DFT results

[MACE-MPA-0 (machine-learned potential)] Pb3Cd2S5 (I4/mmm, No. 139): cell volume V = 497.3 Å³, number of formula units Z = 2
[HSE06] cubic Sm2O3: cell volume V (Z = 16) = 1302 Å³
[PBEsol] PbMg2SSe2 (P-3m1): cell volume V (Z = 1) = 131.5 Å³
[r2SCAN+rVV10] Te2SO3 (P21, No. 4): cell volume V (72 atoms) = 1375 Å³
[optB88-vdW] SnMoS4 (Cm, No. 8): cell volume V = 257.6 Å³, number of atoms in the cell = 12
[r²SCAN] SrFe2In9 (P6/mmm, No. 191): cell volume V (12 atoms) = 287.8 Å³
[LDA] Fe2SSe (P4mm, No. 99) (remark: doubtful): cell volume V = 65.09 Å³, number of formula units Z = 1
[r²SCAN] PuIn2 (Cmmm) (remark: not the ground state; doubtful: it relaxed to a cell whose proportions differ from the given one's by over 8%): cell volume V = 155.7 Å³, number of formula units Z = 2
[PET-OMat-S (machine-learned potential)] RuCo2Ni (R3m, No. 160): cell volume V (hexagonal axes) = 141.5 Å³, number of formula units Z = 3
[r²SCAN] cubic Zr2C (Fd-3m, No. 227): cell volume V (Z = 16) = 838.1 Å³, volume per atom = 17.46 Å³
[MACE-MPA-0 (machine-learned potential)] HfNi4Au (F-43m): cell volume V (24 atoms) = 320.0 Å³
[PBE] Li6SbBi (P-6m2, No. 187): cell volume V (8 atoms) = 163.6 Å³